Calculated properties

formula  symmetry  functional  result
Pb₃Se₂I₂  #12  PET-MAD-S 1.6 (machine-learned potential)  unit-cell volume (14 atoms) 528.9 Å³; volume per atom 37.78 Å³
LiCd2  P6/mmm  PBE+D3(BJ)  volume of the unit cell 60.16 Å³; number of formula units Z 1; volume per atom 20.05 Å³
InPS₃  #71  r2SCAN  volume of the unit cell (Z = 4) 495.4 Å³
Ru₃Co₄Ga  #123  PBEsol  cell volume V 93.80 Å³; number of atoms in the cell 8
Y₄ZrN₅  #87  r2SCAN+rVV10  cell volume V (Z = 2) 278.0 Å³
Sc6CuTeSe  P-62c  r2SCAN  unit-cell volume 376.7 Å³; number of atoms in the cell 18; volume per atom 20.93 Å³
BaCuSi₂  #63  r2SCAN+D4  volume of the conventional unit cell (16 atoms) 337.3 Å³; volume per atom 21.08 Å³
Cd₂Hg₂ZnS₅  #160  PBEsol  unit cell volume (hexagonal axes) 714.7 Å³; number of atoms in the cell 30; volume per atom 23.82 Å³
TiW₂CoB₃  #63  r2SCAN  unit-cell volume 284.5 Å³; number of formula units Z 4
LaTiSbS₆  #62  r2SCAN+rVV10  unit cell volume (Z = 4) 845.6 Å³
Ta₃Te₂  #139  r2SCAN+rVV10  volume of the conventional unit cell (Z = 2) 223.4 Å³
HfMnCoGe  #216  WC  unit cell volume 211.9 Å³; number of formula units Z 4; volume per atom 13.25 Å³